formula & space group & method & remark & result \\
\hline
tin zirconium titanium oxide (Sn2ZrTiO6) & R3m, rhombohedral & MACE-MPA-0 (machine-learned potential) & - & conventional cell volume (hexagonal axes) 430.6 Å³; number of formula units Z 3; volume per atom 14.35 Å³ \\
Ta6MoW4Rh & Imm2 & DFT (PBEsol) & - & conventional cell volume 391.7 Å³; number of atoms in the cell 24 \\
Ti3Fe4Ge4 & Immm & DFT (r2SCAN) & - & conventional cell volume 316.6 Å³; number of atoms in the cell 22 \\
rubidium sodium zinc arsenide (RbNaZn2As2) & P4mm, tetragonal & hybrid DFT (HSE06) & - & conventional cell volume (6 atoms) 150.1 Å³ \\
Ag15BiAl8B8Se32 & P-4, tetragonal & r²SCANh & - & conventional cell volume 1406 Å³; number of atoms in the cell 64 \\
magnesium molybdenum nitride (Mg3MoN4) & P6_3mc, hexagonal & DFT (r2SCAN) & - & conventional cell volume 204.2 Å³; number of formula units Z 2 \\
monoclinic gadolinium oxide & - & DFT (PBEsol) & - & conventional cell volume (30 atoms) 424.6 Å³ \\
calcium palladium copper arsenide (Ca2Pd4CuAs3) & P-4m2, tetragonal & DFT (r2SCAN) & - & conventional cell volume 184.6 Å³; number of formula units Z 1 \\
C2H6N4O2 & P2_1/c, monoclinic & HSE06+D3 & - & conventional cell volume (28 atoms) 231.3 Å³ \\
Sr-La-Cu compound SrLaCu & Cmcm, orthorhombic & MACE-MPA-0 (machine-learned potential) & doubtful: it relaxed to a cell whose proportions differ from the given one's by over 8% & conventional cell volume 412.0 Å³; number of formula units Z 4; volume per atom 34.34 Å³ \\
potassium palladium sulfide (K4PdS3) & Immm, orthorhombic & optB86b-vdW & - & conventional cell volume (Z = 2) 414.9 Å³; volume per atom 25.93 Å³ \\
Ga3Se2S & Cm, monoclinic & PET-OMAD-S+D3(BJ) (machine-learned potential) & - & conventional cell volume 527.6 Å³; number of formula units Z 4 \\
VNbC & R3m & PET-OMAD-S (machine-learned potential) & - & conventional cell volume (hexagonal axes, 9 atoms) 111.2 Å³ \\
C7H6Cl4N2O2 & Cc, monoclinic & r²SCAN+D3(BJ) & - & conventional cell volume 1091 Å³; number of atoms in the cell 84 \\
Ag3BiTe4 & C2/m & PET-OMat-S (machine-learned potential) & - & conventional cell volume (16 atoms) 452.5 Å³ \\
Hf-Mn-Pd compound Hf2MnPd9 & P4/mmm, tetragonal & DFT (r2SCAN) & - & conventional cell volume (12 atoms) 186.1 Å³ \\
sodium osmium oxide (NaOsO3) & Pnma, orthorhombic & HSE06+D3 & - & conventional cell volume 211.0 Å³; number of formula units Z 4 \\
strontium cerium hafnium phosphide (Sr3Ce2HfP6) & C2/m, monoclinic & r²SCAN+rVV10 & - & conventional cell volume (Z = 2) 602.4 Å³ \\
La-Rh-Zn compound La2Rh2Zn3 & C2/m, monoclinic & DFT (r2SCAN) & - & conventional cell volume (14 atoms) 281.8 Å³; volume per atom 20.13 Å³ \\
mercury bromide (HgBr3) & C2, monoclinic & DFT (PBEsol) & doubtful & conventional cell volume (Z = 4) 574.6 Å³ \\
L12 CrNi3 & - & HSE12s & doubtful: the cell isn't fully relaxed & conventional cell volume 54.94 Å³; number of formula units Z 1 \\
TiSi2O6 & C222, orthorhombic & MACE-MPA-0 (machine-learned potential) & - & conventional cell volume 286.7 Å³; number of formula units Z 2; volume per atom 15.93 Å³ \\
Gd4IrNi6Si6 & Im-3m & PBE+U & - & conventional cell volume (34 atoms) 532.8 Å³ \\
La-Rh-Ga compound LaRhGa & Amm2, orthorhombic & r²SCAN+SOC & - & conventional cell volume (Z = 2) 135.4 Å³ \\